Computed values

At the r2SCAN level, ScIn2SbTe6 (space group Pm) (remark: doubtful) shows a hole effective mass mh* harmonically averaged over directions of 0.270 m₀.

At the r2SCAN level, n = 2 Ruddlesden–Popper Sr3Ti2O7 shows a hole effective mass mh* harmonically averaged over directions of 1.403 m₀.

According to PBEsol+U, trigonal ZnCd3Te4 (space group #156) has a hole effective mass mh* harmonically averaged over directions of 0.168 m₀.

At the SCAN+rVV10 level, Mg4HgPbSe4Te2 (space group Cm) (+3% biaxial strain in the (010) plane) shows a hole effective mass mh* harmonically averaged over directions of 0.831 m₀.

According to PBEsol, Hf4Pt3NiGe4 (space group R3m) has a hole effective mass mh* harmonically averaged over directions of 0.431 m₀, a Voigt–Reuss–Hill shear modulus of 68.69 GPa, a modulus of elasticity (Hill average) of 180.4 GPa, a C11 of 258.4 GPa and a C12 of 117.4 GPa.

At the r2SCAN level, trigonal Sr3STe2 (space group #164) shows a hole effective mass mh* harmonically averaged over directions of 0.441 m₀, a Voigt–Reuss–Hill shear modulus of 25.35 GPa, a modulus of elasticity (Hill average) of 62.63 GPa, a C11 of 70.18 GPa and a C12 of 21.28 GPa.

According to GLLB-SC, trigonal MgHg2Zn3Te6 (space group #156) has a hole effective mass mh* harmonically averaged over directions of 0.181 m₀.

According to r2SCAN, ZrO2 (space group P42/nmc) (+1.5% shear strain between [100] and [001]) (remark: doubtful) has a hole effective mass mh* harmonically averaged over directions of 1.529 m₀.

At the LDA level, monoclinic GaAlNP (space group #9) (remark: doubtful) shows a hole effective mass mh* harmonically averaged over directions of 0.421 m₀.

At the EV93 level, orthorhombic SrHN (space group #63) shows a hole effective mass mh* harmonically averaged over directions of 0.672 m₀.

At the optB88-vdW level, monoclinic GaI2 (space group #8) (remark: doubtful) shows a hole effective mass mh* harmonically averaged over directions of 1.170 m₀.

At the HSE06 level, rhombohedral CsScO2 (space group #166) shows a hole effective mass mh* harmonically averaged over directions of 1.030 m₀.

At the PBEsol level, tetragonal CuTlI4 (space group #82) shows a hole effective mass mh* harmonically averaged over directions of 0.522 m₀, a Voigt–Reuss–Hill shear modulus of 5.57 GPa, a modulus of elasticity (Hill average) of 13.73 GPa, a C11 of 12.00 GPa and a C12 of 4.21 GPa.

At the r2SCAN+SOC level, Sr2La2NaLiS2Se4 (space group Amm2) shows a hole effective mass mh* harmonically averaged over directions of 0.871 m₀.

According to LDA, triclinic ZnCdAl2Br8 (space group #1) (remark: doubtful) has a hole effective mass mh* harmonically averaged over directions of 1.553 m₀.

At the r2SCAN-L level, orthorhombic Ca2MgVO4 (space group #65) (remark: not the ground state; doubtful) shows a hole effective mass mh* harmonically averaged over directions of 4.368 m₀.

At the r2SCAN level, tetragonal Ca5Sb2OTe (space group #123) shows a hole effective mass mh* harmonically averaged over directions of 0.255 m₀.

At the PBEsol level, Cs2CaBrClI2 (space group Immm) (remark: doubtful) shows a hole effective mass mh* harmonically averaged over directions of 1.271 m₀.

At the r2SCAN level, Ga3AlAs3Sb (space group Amm2) shows a hole effective mass mh* harmonically averaged over directions of 0.130 m₀.

At the PBEsol level, rhombohedral Cd2Mg3STe4 (space group #160) shows a hole effective mass mh* harmonically averaged over directions of 0.335 m₀, a Voigt–Reuss–Hill shear modulus of 12.64 GPa, a modulus of elasticity (Hill average) of 34.32 GPa, a C11 of 60.63 GPa and a C12 of 30.74 GPa.

In experiments on ZnTe (zincblende, F-43m), the hole mass is 0.65 m_e. According to TASK, hexagonal ZnTe (space group #181) has a hole effective mass mh* harmonically averaged over directions of 0.257 m₀.

According to PBEsol, monoclinic In2Al2BAs5 (space group #8) has a hole effective mass mh* harmonically averaged over directions of 0.101 m₀.

According to PBEsol, triclinic Ag2CdSiS2Se2 (space group #1) has a hole effective mass mh* harmonically averaged over directions of 0.992 m₀.

At the mBEEF level, tetragonal CsLiSe (space group #131) shows a hole effective mass mh* harmonically averaged over directions of 1.931 m₀.

At the mBJ level, PbSb2O6-type CaSb2O6 (space group #162) (remark: doubtful) shows a hole effective mass mh* harmonically averaged over directions of 4.180 m₀.

According to LDA, rhombohedral Mg3Cd4S5Se2 (space group #160) has a hole effective mass mh* harmonically averaged over directions of 0.419 m₀.

According to r2SCAN, rhombohedral Na2Li2CaBi2 (space group #166) has a hole effective mass mh* harmonically averaged over directions of 0.197 m₀, a Voigt–Reuss–Hill shear modulus of 19.75 GPa, a modulus of elasticity (Hill average) of 47.55 GPa, a C11 of 60.27 GPa and a C12 of 11.12 GPa.

According to rev-vdW-DF2, monoclinic SrBi2O4 (space group #12) (-3% biaxial strain in the (100) plane) (remark: doubtful) has a hole effective mass mh* harmonically averaged over directions of 1.441 m₀.

According to PBEsol, Mg2LaTaO6 (space group R-3) (+2% uniaxial strain along [11-20]) (remark: doubtful) has a hole effective mass mh* harmonically averaged over directions of 2.520 m₀.

According to LAK, monoclinic SrSnSe2 (space group #8) has a hole effective mass mh* harmonically averaged over directions of 0.217 m₀.

At the PBEsol+D3 level, orthorhombic CaZn2O3 (space group #71) shows a hole effective mass mh* harmonically averaged over directions of 1.112 m₀.

At the r2SCAN level, CaYAsS (space group R3m) shows a hole effective mass mh* harmonically averaged over directions of 0.407 m₀, a Voigt–Reuss–Hill shear modulus of 46.72 GPa, a modulus of elasticity (Hill average) of 113.5 GPa, a C11 of 129.2 GPa, a C12 of 34.34 GPa and a C13 of 38.63 GPa.